Simulation summary

Ba₂SrUO₆ (space group No. 148), wavelength: 193
functional: HSE06 with independent particles
HSE06 absorption coefficient at 193 nm: 23.87 per μm
ε∞ (HSE06-IPA): 3.73
Abbe value based on the HSE06 electronic structure: 32.8